{"compound": "Ba₂SrIn₂Sb₄", "space_group": "C2/m, #12", "method": "DFT-HSE06", "calculated bandgap energy [eV]": 0.00}
{"compound": "calcium carbide-III", "method": "r2SCAN-L", "calculated bandgap energy [eV]": 2.44}
{"compound": "Rb₂U₂ZrS₆", "space_group": "C2/m, #12", "method": "DFT-HSE06", "calculated bandgap energy [eV]": 0.27}
{"compound": "Ga2AlN2P", "space_group": "Imm2", "method": "DFT-HSE06", "calculated bandgap energy [eV]": 0.74}
{"compound": "melilite-type Ca₂ZnSi₂O₇", "method": "r2SCANh", "calculated bandgap energy [eV]": 5.66}
{"compound": "BaPtCu", "space_group": "P6̄m2, #187", "method": "DFT-HSE06", "calculated bandgap energy [eV]": 0.00}
{"compound": "EuPdF₆", "space_group": "R3̄, #148", "method": "DFT-r2SCAN", "calculated bandgap energy [eV]": 0.29}
{"compound": "Na₂MnBr₂Cl₂", "space_group": "Pmm2, #25", "method": "PBEsol+DMFT", "calculated bandgap energy [eV]": 4.75}
{"compound": "MgTi₃O₄N₂", "space_group": "P1, #1", "method": "DFT-HSE06", "calculated bandgap energy [eV]": 3.34}
{"compound": "Y₂RhAl₈", "space_group": "P4/mmm, #123", "method": "DFT-r2SCAN", "calculated bandgap energy [eV]": 0.00}
{"compound": "GaAl4", "space_group": "P-3m1", "method": "DFT-r2SCAN", "calculated bandgap energy [eV]": 0.00}
{"compound": "Ga₅N₂As₂Sb", "space_group": "R3m, #160", "system": "under biaxial strain of +1% in the (0001) plane", "method": "DFT-r2SCAN", "calculated bandgap energy [eV]": 0.00}
{"compound": "ZnVO₃", "space_group": "P1̄, #2", "method": "DFT-HSE06", "calculated bandgap energy [eV]": 3.03}
{"compound": "tetragonal lead titanate", "method": "PBE0-1/3", "calculated bandgap energy [eV]": 4.35}
{"compound": "Ba₃SrSe₃Te", "space_group": "Pmmm, #47", "method": "DFT-HSE06", "calculated bandgap energy [eV]": 2.59}
{"compound": "V5Ga", "space_group": "P2/m", "method": "DFT-r2SCAN", "calculated bandgap energy [eV]": 0.00}
{"compound": "BaY1.5La0.5PdO5", "space_group": "P4/mbm", "system": "random alloy", "method": "DFT-HSE06", "calculated bandgap energy [eV]": 3.96}
{"compound": "Sc₄Si₂N", "space_group": "I4/mmm, #139", "method": "MVS", "calculated bandgap energy [eV]": 0.00}
{"compound": "L12 HfIr₃", "system": "2 GPa", "method": "HSE12", "calculated bandgap energy [eV]": 0.00}
{"compound": "BiAlO₃", "space_group": "Pnma, #62", "method": "DFT-HSE06", "calculated bandgap energy [eV]": 3.47}
{"compound": "C15H20N2O3", "space_group": "Cc", "method": "DFT-HSE06", "calculated bandgap energy [eV]": 4.54}
{"compound": "niobium gallium carbide MAX phase", "system": "under biaxial strain of -0.75% in the (0001) plane", "method": "HISS", "calculated bandgap energy [eV]": 0.00}
{"compound": "RbY2Cu3S5", "space_group": "Cmcm", "method": "DFT-r2SCAN", "calculated bandgap energy [eV]": 1.72}
{"compound": "AgZn₂AlTe₄", "space_group": "I4̄2m, #121", "method": "HISS", "calculated bandgap energy [eV]": 2.42}